Calculated properties

KCo2S2 [I4/mmm, #139] was studied in r2SCAN, where its C11 equals 124 GPa, its C12 equals 30.4 GPa, its C13 equals 25.4 GPa, its C33 equals 77.2 GPa, its C44 equals 22.7 GPa and its C66 equals 31.8 GPa.
Within r2SCAN, Ag3Au4In2 [C2/m] is found to have a C46 of -8.1 GPa.
Within r2SCAN, La2RhIr3P4 [P-4m2, #115] is found to have a C11 of 264 GPa, a C12 of 110 GPa, a C13 of 136 GPa, a C33 of 282 GPa and a C44 of 93.6 GPa.
Within r2SCAN+rVV10, CdS [R3m] is found to have a C11 of 85.7 GPa, a C12 of 55.2 GPa, a C13 of 47.6 GPa, a C33 of 94.6 GPa, a C44 of 13.8 GPa and a C14 of 1.5 GPa.
Within r2SCAN, perovskite CaZrS3 is found to have a C11 of 159 GPa, a C12 of 40.0 GPa, a C13 of 58.9 GPa, a C22 of 147 GPa, a C23 of 36.9 GPa and a C33 of 106 GPa.
Within r2SCAN+U, CaNiPtO4 [Imma] is found to have a C11 of 180 GPa, a C12 of 79.6 GPa, a C13 of 145 GPa, a C22 of 260 GPa, a C23 of 140 GPa and a C33 of 186 GPa.
Au2SbP2 [C2/m, #12] was studied in r2SCAN, where its C11 equals 196 GPa, its C12 equals 46.0 GPa, its C13 equals 45.8 GPa, its C22 equals 124 GPa, its C23 equals 75.6 GPa and its C33 equals 105 GPa.
Ca3Hf2TaN6 [C2/m] was studied in r2SCAN, where its C11 equals 381 GPa, its C12 equals 77.6 GPa, its C13 equals 108 GPa, its C22 equals 410 GPa, its C23 equals 99.8 GPa and its C33 equals 366 GPa.
Y4NiSe2S [P2/m, #10] was studied in r2SCAN, where its C44 equals 55.4 GPa, its C55 equals 45.1 GPa, its C66 equals 41.6 GPa, its C15 equals -9.9 GPa, its C25 equals 15.7 GPa and its C35 equals -2.4 GPa.
Ba6Te2Se3S [C2/m, #12] was studied in r2SCAN+rVV10, where its C46 equals -5.4 GPa.
MnTiVSe4 [Cm, #8] was studied in r2SCAN+U and PBEsol+U, where its C44 equals 37.4 GPa, its C55 equals 34.4 GPa, its C66 equals 21.8 GPa, its C15 equals -2.2 GPa, its C25 equals 3.8 GPa and its C35 equals -1.8 GPa.
C14H14O2 [P-1, #2] was studied in r2SCAN+rVV10, where its C45 equals 0.7 GPa, its C46 equals 1.4 GPa and its C56 equals 1.1 GPa.
Sc5GaTe4 [I4/m, #87] was studied in r2SCAN, where its C16 equals 10.6 GPa.
Ag2SnTe3 [Cc, #9] was studied in r2SCAN+rVV10, where its C46 equals -4.7 GPa.
SrCu9Ge4 [I4/mcm, #140] was studied in r2SCAN, where its C11 equals 191 GPa, its C12 equals 102 GPa, its C13 equals 67.1 GPa, its C33 equals 216 GPa, its C44 equals 57.7 GPa and its C66 equals 65.8 GPa.
Ca3Mg4Ge4 [Immm, #71] was studied in r2SCAN, where its C44 equals 44.2 GPa, its C55 equals 36.5 GPa and its C66 equals 54.8 GPa.
Within r2SCAN, CuZrSnS4 [Imma, #74] is found to have a C44 of 35.7 GPa, a C55 of 39.0 GPa and a C66 of 24.9 GPa.
Within r2SCAN, Ta4CoP [P4/mcc] is found to have a C11 of 412 GPa, a C12 of 154 GPa, a C13 of 147 GPa, a C33 of 405 GPa, a C44 of 120 GPa and a C66 of 133 GPa.
Co(OH)2 [C2/m, #12] was studied in r2SCAN+U+rVV10, where its C46 equals 4.4 GPa.
Within r2SCAN, Ba3(PSe4)(PO4) [P-1, #2] is found to have a C11 of 70.1 GPa, a C12 of 18.9 GPa, a C13 of 23.3 GPa, a C22 of 72.0 GPa, a C23 of 21.0 GPa and a C33 of 58.0 GPa.
AgFeGe2O6 [C2/c, #15] was studied in r2SCAN+U, where its C11 equals 180 GPa, its C12 equals 86.6 GPa, its C13 equals 68.6 GPa, its C22 equals 183 GPa, its C23 equals 82.3 GPa and its C33 equals 199 GPa.
Ca2VN3 [C2/c, #15] was studied in r2SCAN, where its C46 equals -9.3 GPa.
Within r2SCAN, Ba3In2TeO9 [P-3m1, #164] is found to have a C11 of 231 GPa, a C12 of 84.3 GPa, a C13 of 78.4 GPa, a C33 of 248 GPa, a C44 of 72.2 GPa and a C14 of 5.4 GPa.
Within r2SCAN+rVV10, C3H3KO3 [P2_1/c, #14] is found to have a C44 of 7.8 GPa, a C55 of 5.6 GPa, a C66 of 5.1 GPa, a C15 of 3.2 GPa, a C25 of 1.1 GPa and a C35 of 6.1 GPa.
Sc3Co2IrSn3 [P-62m] was studied in r2SCAN, where its C11 equals 196 GPa, its C12 equals 76.7 GPa, its C13 equals 87.2 GPa, its C33 equals 118 GPa and its C44 equals 73.2 GPa.
MnCuZnGa [Pmmm, #47] was studied in r2SCAN, where its C11 equals 160 GPa, its C12 equals 76.4 GPa, its C13 equals 81.2 GPa, its C22 equals 182 GPa, its C23 equals 79.2 GPa and its C33 equals 174 GPa.
Within r2SCAN, NiHf2S4 [Cm, #8] is found to have a C11 of 123 GPa, a C12 of 30.7 GPa, a C13 of 56.8 GPa, a C22 of 183 GPa, a C23 of 56.5 GPa and a C33 of 135 GPa.
Within r2SCAN, ScMg5Rh6 [Cmmm, #65] is found to have a C11 of 223 GPa, a C12 of 76.8 GPa, a C13 of 94.5 GPa, a C22 of 224 GPa, a C23 of 93.3 GPa and a C33 of 206 GPa.
CaBr2·4H2O [P-1] was studied in r2SCAN+rVV10, where its C45 equals -2.1 GPa, its C46 equals -0.6 GPa and its C56 equals 1.2 GPa.
Ti2V2C3 [C2/m, #12] was studied in r2SCAN, where its C46 equals 3.2 GPa.
delta1-LiZnPO4 was studied in r2SCAN, where its C11 equals 99.6 GPa, its C12 equals 34.2 GPa, its C13 equals 45.8 GPa, its C22 equals 103 GPa, its C23 equals 37.3 GPa and its C33 equals 90.0 GPa.
Within r2SCAN, Ca2Rh5InP2 [P4/mbm, #127] is found to have a C11 of 194 GPa, a C12 of 91.8 GPa, a C13 of 104 GPa, a C33 of 260 GPa, a C44 of 66.1 GPa and a C66 of 65.2 GPa.